[PBE+U] cubic copper chromite: total spin moment per formula unit = 5.00 μB
[DFT (LDA)] Au5Co4In in P4/mmm, no. 123 (remark: another spin order may be lower): total spin moment = 6.32 μB/formula unit
[DFT (r2SCAN)] B2Co5MnPa2 in P4/mbm, no. 127: magnetic moment = 7.14 μB/formula unit
[r²SCAN+U] La2FeIrO6 in P21/c: magnetic moment per formula unit = 0.00 μB
[DFT (r2SCAN)] Ir17La27Si in P1, no. 1 (remark: the magnetic order is undecided): total magnetization = 1.42 μB per formula unit
[DFT (r2SCAN)] Ni2Sn5 in P4/nmm, no. 129: net moment = 0.00 μB/formula unit
[r²SCAN+rVV10] In2SnBi in P4mm: magnetic moment = 0.00 μB/formula unit
[r²SCAN+D4] Ge2Te3 in R-3m, no. 166: net moment = 0.00 μB/formula unit
[DFT (r2SCAN)] O3RuV in R-3, no. 148 (remark: another spin order may be lower): net moment per formula unit = 1.0 μB
[DFT (r2SCAN)] CaAg10Zn2 in Fmmm: net moment per formula unit = 0.00 μB
[DFT (r2SCAN)] L10 NiPt in P4/mmm, no. 123: net magnetic moment = 1.23 μB/formula unit
[DFT (r2SCAN)] AlN2Sc in Pmc21, no. 26: total magnetic moment = 0.00 μB/formula unit
[DFT-PBE] BaMn2P2 in I4/mmm, no. 139 (remark: other calculations of this phase find no net moment): net magnetic moment = 2.96 μB per formula unit
[r²SCAN+rVV10] Bi3FO3S in P4/nmm, no. 129: magnetic moment per formula unit = 0.00 μB
[rVV10] Mo3S2Se6V in P3m1, no. 156 (remark: another spin order may be lower): net magnetic moment = 0.93 μB/formula unit
[SOGGA] Co5Fe6Ni in P-3m1, no. 164 (remark: another spin order may be lower): magnetic moment per formula unit = 25.73 μB